Simulation summary

Crystal; Space group; Case; Functional; Remark; Result; expt.
cubic Cu2Pd6B; Fm-3m, #225; +2% biaxial strain in the (001) plane; r²SCAN+rVV10; -; N(E) within ~0.2 eV of E_F 0.486 states/eV per atom; -
cubic GaIrRuV (110); F-43m, #216; 6.4 Å film; GGA-PBEsol; -; "N(E) within ~0.2 eV of E_F 0.612 states/eV per atom; highest spin magnetic moment among all atomic sites 0.000 μB"; -
Zr2IrP; P21/m; (001) surface, 21.2 Å film; LDA; -; N(E) within ~0.2 eV of E_F 0.736 states/eV per atom; -
tetragonal In2Au2Lu; I4/mmm, #139; -; GGA-PBEsol; doubtful; N(E) within ~0.2 eV of E_F 0.434 states/eV per atom; -
trigonal W7V2; P-3m1, #164; -; HSE; -; N(E) within ~0.2 eV of E_F 0.339 states/eV per atom; -
Si2GeSn; P3m1; -; WC; doubtful: the average over energy may be far from the value at the Fermi level itself, and can even change the other way; N(E) within ~0.2 eV of E_F 0.148 states/eV per atom; -
rhombohedral SnAg5; R32, #155; -; LDA; -; N(E) within ~0.2 eV of E_F 0.277 states/eV per atom; -
tetragonal HfSc4Mg3 (110); P4/mmm, #123; 11.4 Å film; r²SCAN; -; N(E) within ~0.2 eV of E_F 1.216 states/eV per atom; -
cubic Ta3Ti; Fm-3m, #225; -; BEEF-vdW; -; "N(E) within ~0.2 eV of E_F 1.790 states/eV per atom; mean Fermi velocity ⟨v_F⟩ 4.019 10⁵ m/s"; -
BaBi2; P21/m; -; r²SCAN+SOC; -; N(E) within ~0.2 eV of E_F 0.243 states/eV per atom; -
Mn3Si; Pm-3m; on the lattice of Mn3Ge; r²SCAN+rVV10; -; "N(E) within ~0.2 eV of E_F 0.641 states/eV per atom; mean Fermi velocity ⟨v_F⟩ 2.686 10⁵ m/s; spin polarization near the Fermi level -50.83 %; highest spin magnetic moment among all atomic sites 3.175 μB"; unstrained Mn3Si (D0_3, Fm-3m): ordered moment 1.72 μB (for Mn, 4.2 K, C site)
tetragonal Ga2ZnY; P4/nmm, #129; -; GGA-PBEsol; -; N(E) within ~0.2 eV of E_F 0.490 states/eV per atom; -
trigonal AgPt2 (10-10); P-3m1, #164; 11.9 Å film; HSE; -; N(E) within ~0.2 eV of E_F 0.608 states/eV per atom; -
TiW2Al6; C222; -; SCAN; -; N(E) within ~0.2 eV of E_F 0.760 states/eV per atom; -
Mg4Pt3Al; P4/mmm; -; GGA-PBEsol; -; N(E) within ~0.2 eV of E_F 0.318 states/eV per atom; -
CaIn; Pm-3m; -; r²SCAN; -; "N(E) within ~0.2 eV of E_F 0.446 states/eV per atom; mean Fermi velocity ⟨v_F⟩ 9.597 10⁵ m/s; Hill shear modulus 21.04 GPa; VRH-averaged elastic modulus E 53.14 GPa; c11 48.01 GPa; c12 31.99 GPa"; -